Q: What does r2SCAN+rVV10 give for TlBaSBr (R3m, no. 160)?
A: The electrostatic potential step across the monolayer is 2.10 eV, the out-of-plane distance between a layer's outermost nuclei is 5.17 angstrom, the layer strain upon isolation from the bulk is -0.3 %, the repeat distance per layer in the bulk is 7.92 angstrom and the min. interlayer contact length is 3.68 angstrom.